DFT results

Compound & Symmetry & Method & Remark & Result \\
\hline
orthorhombic CsCuZrTe$_3$ & Cmcm & r²SCAN+rVV10 & - & unit-cell volume (Z = 4) 765.1 Å³ \\
tetragonal CaTaNO₂ & I4/mcm & MACE-MPA-0+D3(BJ) (machine-learned potential) & - & unit-cell volume 247.0 Å³; number of formula units Z 4; volume per atom 12.35 Å³ \\
α-trisilicon tetranitride & - & DFT-PBEsol & - & unit-cell volume (Z = 4) 294.9 Å³; volume per atom 10.53 Å³ \\
Cd2SeTe & R3m & DFT-r2SCAN & - & unit-cell volume (hexagonal axes) 384.1 Å³; number of formula units Z 3; volume per atom 32.01 Å³ \\
orthorhombic YbAl$_2$Se$_4$ & Cccm & r²SCAN+rVV10 & - & unit-cell volume (28 atoms) 685.4 Å³ \\
monoclinic Cu$_2$SiSe$_3$ & Cc & DFT-PBEsol & doubtful: it relaxed to a cell whose proportions differ from the given one's by over 8% & unit-cell volume (Z = 4) 490.0 Å³ \\
monoclinic InGaAl₂P₄ (indium gallium aluminum phosphide) & No. 6 & GFN1-xTB (tight binding) & - & unit-cell volume 181.8 Å³; number of atoms in the cell 8 \\
Au2Cu2In & P3m1 & PET-OMat-S (machine-learned potential) & - & unit-cell volume (Z = 2) 169.5 Å³ \\
ZrPdAu2 & Pmmn & DFT-r2SCAN & - & unit-cell volume 139.9 Å³; number of formula units Z 2 \\
HfTiSn2S8 & C2/m & DFT-r2SCAN & - & unit-cell volume (24 atoms) 544.2 Å³ \\
tetragonal Fe$_2$NiP & I$\bar{4}$ & DFT-PBE & - & unit-cell volume 352.0 Å³; number of formula units Z 8 \\
tetragonal Th$_3$Si$_2$ & P4/mbm & OFR2 & - & unit-cell volume (10 atoms) 250.6 Å³ \\
hexagonal TiMoS$_2$Te$_2$ & P$\bar{6}$m2 & rev-vdW-DF2 & - & unit-cell volume 129.9 Å³; number of formula units Z 1 \\
BaLaF5 & C2/c & HISS+SOC & - & unit-cell volume 464.9 Å³; number of atoms in the cell 28 \\
monoclinic Ag$_2$TiTe$_3$ & C2/m & r²SCAN+rVV10 & - & unit-cell volume 627.8 Å³; number of atoms in the cell 24; volume per atom 26.16 Å³ \\
R-niobia & - & DFT-HSE06 & - & unit-cell volume (Z = 2) 194.6 Å³ \\